- Bi3Te2O [P-3m1]: PBE+D3(BJ) unit cell volume 332.7 Å³, number of atoms in the cell 12, volume per atom 27.72 Å³
- GaGe [I-4m2]: DFT-PBEsol unit cell volume 72.52 Å³, number of formula units Z 2
- YMoSe3 [P-1]: r2SCAN+rVV10 unit cell volume (80 atoms) 1910 Å³, volume per atom 23.88 Å³
- La3Ga4Al4 [Immm]: DFT-r2SCAN unit cell volume 493.7 Å³, number of atoms in the cell 22
- Ni2GaP [P21/c]: r2SCAN+rVV10 unit cell volume (Z = 4) 196.5 Å³
- Co2Sb3 [R-3c]: DFT-PBEsol unit cell volume (hexagonal axes, 30 atoms) 559.8 Å³
- Sr2Mn(CO3)F5 [P21/c]: r2SCAN+U unit cell volume 645.6 Å³, number of atoms in the cell 48
- ZnTe (zinc telluride) [F-43m]: DFT-PBEsol unit cell volume (8 atoms) 221.9 Å³
- Ac3AgS2 [P4/nmm]: r2SCAN+rVV10 unit cell volume (12 atoms) 366.0 Å³
- MgAl2Se4 [P-42m]: DFT-r2SCAN unit cell volume 176.6 Å³, number of atoms in the cell 7
- ZrWN2 [P-6]: DFT-r2SCAN unit cell volume (12 atoms) 141.2 Å³, volume per atom 11.77 Å³
- rock salt tantalum carbide [Fm-3m]: DFT-PBE unit cell volume 89.85 Å³, number of atoms in the cell 8